MACE-MPA-0 (machine-learned potential) gives Mn12W2CrFe (Imm2) a volume of the conventional unit cell (Z = 2) of 382.1 Å³.